Calculated properties

When SrGe2 in No. 164 is calculated with PET-OMAD-S (machine-learned potential), the bulk modulus is 47 GPa.